CuPd₆Ba₂Sb [C2/m]
functional: r2SCAN
closest Pd–Cu contact distance: 2.56 Å
closest Pd–Sb contact distance: 2.60 Å
closest Ba–Pd contact distance: 3.25 Å

Ni₅Sc₆Ge [Immm]
functional: r2SCAN
closest Sc–Ni contact distance: 2.71 Å
closest Sc–Ge contact distance: 2.79 Å

In₃Au₂La₂ [C2/m]
functional: r2SCAN
closest Au–In contact distance: 2.84 Å
distance between nearest indium atoms: 2.95 Å
closest La–Au contact distance: 3.20 Å

ThAg₂Rb₂S₄ [C2/m]
functional: r2SCAN+rVV10
closest Ag–S contact distance: 2.55 Å
closest Th–S contact distance: 2.80 Å
closest Rb–S contact distance: 3.36 Å

Sc3Ag2Al2 [Cmmm]
functional: r2SCAN
distance between nearest aluminum atoms: 2.56 Å
closest Ag–Al contact distance: 2.74 Å
closest Sc–Al contact distance: 2.89 Å
closest Sc–Ag contact distance: 3.06 Å

Au₂PdSr₈ [C2/m]
functional: r2SCAN
closest Sr–Pd contact distance: 2.98 Å
closest Sr–Au contact distance: 3.16 Å